With G0W0 from r²SCAN, we obtain for Tl3Ca4O9 (space group C2/m) a quasiparticle band narrowing at the Fermi energy (G₀W₀ on top of r²SCAN) of -9 %, a G0W0 occupied bandwidth (r2SCAN starting point) of 4.08 eV and a G_0W_0(r²SCAN) QP spectral weight Z at the Fermi energy of 0.519.